Simulation summary

Within PBEsol, Cs2RuCl5Br (space group I4mm) is found to have a unit-cell volume (18 atoms) of 529.0 Å³.